Within r²SCAN + SOC, conduction electrons in VBiSr₂O₆ in Cmc2₁ is found to have a 900 K Seebeck coefficient when doped to 1e+18 carriers per cubic centimeter of -734 μV K⁻¹, a 900 K Seebeck coefficient when doped to 1e+19 carriers per cubic centimeter of -535 μV K⁻¹, a 900 K Seebeck coefficient when doped to 1e+20 carriers per cubic centimeter of -338 μV K⁻¹ and a 900 K Seebeck coefficient when doped to 1e+21 carriers per cubic centimeter of -146 μV K⁻¹. Within HSE06 + SOC, conduction electrons in Sb₂OTe₂ in C2/m is found to have a 900 K Seebeck coefficient when doped to 1e+18 carriers per cubic centimeter of -135 μV K⁻¹, a 900 K Seebeck coefficient when doped to 1e+19 carriers per cubic centimeter of -172 μV K⁻¹, a 900 K Seebeck coefficient when doped to 1e+20 carriers per cubic centimeter of -199 μV K⁻¹ and a 900 K Seebeck coefficient when doped to 1e+21 carriers per cubic centimeter of -32 μV K⁻¹. Holes in SnH5C2PO3 in Cc was studied in r²SCAN + SOC, where its 900 K Seebeck coefficient when doped to 1e+18 carriers per cubic centimeter equals 819 μV K⁻¹, its 900 K Seebeck coefficient when doped to 1e+19 carriers per cubic centimeter equals 621 μV K⁻¹, its 900 K Seebeck coefficient when doped to 1e+20 carriers per cubic centimeter equals 422 μV K⁻¹ and its 900 K Seebeck coefficient when doped to 1e+21 carriers per cubic centimeter equals 221 μV K⁻¹. Within r²SCAN + SOC, electrons in KSCN in Pbcm is found to have a 900 K Seebeck coefficient when doped to 1e+18 carriers per cubic centimeter of -728 μV K⁻¹, a 900 K Seebeck coefficient when doped to 1e+19 carriers per cubic centimeter of -530 μV K⁻¹, a 900 K Seebeck coefficient when doped to 1e+20 carriers per cubic centimeter of -333 μV K⁻¹ and a 900 K Seebeck coefficient when doped to 1e+21 carriers per cubic centimeter of -145 μV K⁻¹. Conduction electrons in Ir₅Mg₂SiB₂ in P4/mbm was studied in HSE06 + SOC, where its 900 K Seebeck coefficient when doped to 1e+18 carriers per cubic centimeter equals 10 μV K⁻¹, its 900 K Seebeck coefficient when doped to 1e+19 carriers per cubic centimeter equals 10 μV K⁻¹, its 900 K Seebeck coefficient when doped to 1e+20 carriers per cubic centimeter equals 10 μV K⁻¹ and its 900 K Seebeck coefficient when doped to 1e+21 carriers per cubic centimeter equals 14 μV K⁻¹. Within HSE06 + SOC, free holes in ScCuSrSe₃ in P2₁/m is found to have a 900 K Seebeck coefficient when doped to 1e+18 carriers per cubic centimeter of 656 μV K⁻¹, a 900 K Seebeck coefficient when doped to 1e+19 carriers per cubic centimeter of 465 μV K⁻¹, a 900 K Seebeck coefficient when doped to 1e+20 carriers per cubic centimeter of 269 μV K⁻¹ and a 900 K Seebeck coefficient when doped to 1e+21 carriers per cubic centimeter of 93 μV K⁻¹. Within HSE06 + SOC, conduction electrons in Ge₃As₂Te₆ in R3m is found to have a 900 K Seebeck coefficient when doped to 1e+18 carriers per cubic centimeter of 22 μV K⁻¹. Conduction electrons in CdSO₄ (cadmium sulfate) in Cmcm was studied in r²SCAN + SOC, where its 900 K Seebeck coefficient when doped to 1e+18 carriers per cubic centimeter equals -532 μV K⁻¹, its 900 K Seebeck coefficient when doped to 1e+19 carriers per cubic centimeter equals -336 μV K⁻¹ and its 900 K Seebeck coefficient when doped to 1e+20 carriers per cubic centimeter equals -154 μV K⁻¹.